Cs2TaCl6 (space group P-3m1)
functional: PBEsol
volume of the unit cell (Z = 1): 261.6 Å³